DFT results

Within r2SCAN meta-GGA, Cd2Ge3O8 [C2/m] is found to have a total spin moment of 0.00 μB per formula unit. cryolite-type Na3NiF6 was studied in r2SCAN meta-GGA (remark: the magnetic order is undecided), where its total magnetic moment equals 1.0 μB per formula unit. W2OsB2 [Pnnm] was studied in r2SCAN meta-GGA, where its net magnetic moment equals 0.00 μB per formula unit. CdIn2GeN4 [P-42m] was studied in r2SCAN+rVV10, where its magnetic moment equals 0.00 μB/formula unit. Ta3O6N [Cc] was studied in r2SCAN+rVV10, where its net moment per formula unit equals 0.00 μB. Within r2SCAN+U+rVV10, Mg4VO5 [C2/m] is found to have a net magnetic moment of 0.00 μB per formula unit. UAu4Al [F-43m] was studied in rMS-RPBEl (remark: another spin order may be lower), where its net magnetic moment equals 2.88 μB per formula unit. Within HSE06 hybrid DFT, RbPbSnTe2Cl [Pmn21] is found to have a net magnetic moment of 0.00 μB per formula unit. Ca2AuN [R-3m] was studied in r2SCANh, where its total magnetic moment per formula unit equals 0.00 μB. Within rSCAN, CrMn2Fe [Fm-3m] (remark: doubtful) is found to have a net moment per formula unit of 4.06 μB. Li5Pt2H10 [P4/m] was studied in r2SCAN meta-GGA, where its magnetic moment equals 0.00 μB per formula unit. Within DFT (PBE), TiFe3B4 [Pm] (remark: another spin order may be lower) is found to have a magnetic moment of 4.98 μB/formula unit. Within r2SCAN meta-GGA, La2Sn3Bi5 [Cmmm] is found to have a net magnetic moment of 0.00 μB/formula unit. Within r2SCAN meta-GGA, MnFeNi2Pt4 [I4/mmm] (remark: another spin order may be lower) is found to have a magnetic moment of 10.53 μB per formula unit. ZrOSe [P3m1] was studied in r2SCAN+D4, where its magnetic moment equals 0.00 μB per formula unit. HfCrCN [P3m1] was studied in HSE06 hybrid DFT (remark: not the ground state), where its magnetic moment per formula unit equals 1.02 μB. Within r2SCAN+SOC, CoNi2Ga [P4/mmm] is found to have a magnetic moment per formula unit of 2.15 μB. Within DFT-LDA, InCoAu2Sn2 [Immm] (remark: another spin order may be lower) is found to have a net moment per formula unit of 0.60 μB. Sc3CoCu [Fmmm] was studied in r2SCAN meta-GGA, where its magnetic moment equals 0.00 μB/formula unit. Within PW91, Zr3Mo2CrN6 [P3m1] (remark: not the ground state) is found to have a magnetic moment per formula unit of 2.24 μB. Sr2ZnP2 [Pmmn] was studied in r2SCAN meta-GGA, where its total spin moment equals 0.00 μB/formula unit. Within r2SCAN meta-GGA, ScAlP2 [P3m1] is found to have a net moment per formula unit of 0.00 μB. Within HSE06+D3, Sn4Se3S [Pm] is found to have a magnetic moment of 0.00 μB/formula unit. Within r2SCAN meta-GGA, YTcRu [Amm2] is found to have a net magnetic moment per formula unit of 0.00 μB. ScZnSi [P-6m2] was studied in r2SCAN+rVV10, where its total spin moment equals 0.00 μB per formula unit. Within PBEsol+SOC, MnIr2Al4 [R-3m] is found to have a magnetic moment of 3.05 μB per formula unit. Within r2SCAN meta-GGA, ScMnPt6 [Fm-3m] is found to have a total spin moment of 0.00 μB/formula unit. MoSi5Sn6 [P3m1] was studied in r2SCAN meta-GGA (remark: doubtful: two programs disagree under PBEsol; another spin order may be lower), where its total spin moment equals 2.05 μB/formula unit. SrAlF5 [P21/c] was studied in r2SCAN+rVV10, where its magnetic moment per formula unit equals 0.00 μB. Within DFT (PBE), Ni3Si5B [P3m1] is found to have a net moment of 0.00 μB/formula unit. Within r2SCAN meta-GGA, sillimanite (Al2SiO5) is found to have a net magnetic moment of 0.00 μB/formula unit. Within r2SCAN+rVV10, KTe2 [Immm] is found to have a net magnetic moment of 0.00 μB per formula unit.